Calculated properties

| crystal | symmetry | system | method | remark | result |
|---|---|---|---|---|---|
| CaF2 | Fm-3m, No. 225 | holes | PBEsol on HSE06 bands | The power factor isn't converged with the carriers' mesh of wavevectors; At their thermal speed the carriers would travel less than 0.5 nm between collisions, so transport in bands, which the calculation assumes, doesn't hold | μ_drift (300 K) 3.3 cm2/V·s; density-of-states-weighted mobility at 300 K 65 cm2/V·s; diffusion coefficient D at 300 K 0.085 cm²/s; carrier momentum relaxation time τm at T = 300 K 4.0 fs; percentage of resistivity due to acoustic-phonon scattering, rounded to the nearest 5 percent 10; transport effective mass at 300 K 2.1 mₑ |
| ordered AlSb0.125As0.875 | F-43m, No. 216 | holes | PBEsol on HSE06 bands + spin-orbit coupling | - | μ_drift (300 K) 230 cm2/V·s; density-of-states-weighted mobility at 300 K 160 cm2/V·s; diffusion coefficient D at 300 K 5.9 cm²/s; carrier momentum relaxation time τm at T = 300 K 67 fs; percentage of resistivity due to acoustic-phonon scattering, rounded to the nearest 5 percent 20; transport effective mass at 300 K 0.51 mₑ |
| GeO3Zn ilmenite | - | electrons | PBEsol on HSE06 bands | - | μ_drift (300 K) 260 cm2/V·s; density-of-states-weighted mobility at 300 K 36 cm2/V·s; diffusion coefficient D at 300 K 6.7 cm²/s; carrier momentum relaxation time τm at T = 300 K 41 fs; percentage of resistivity due to acoustic-phonon scattering, rounded to the nearest 5 percent 0.00; transport effective mass at 300 K 0.28 mₑ |
| InS | Pnnm, No. 58 | holes | PBEsol on HSE06 bands | The mobility isn't shown to be converged with the carriers' mesh of wavevectors | μ_drift (300 K) 72 cm2/V·s; density-of-states-weighted mobility at 300 K 76 cm2/V·s; diffusion coefficient D at 300 K 1.9 cm²/s; carrier momentum relaxation time τm at T = 300 K 24 fs; transport effective mass at 300 K 0.59 mₑ; total DOS mass md* at T = 300 K 1.0 mₑ |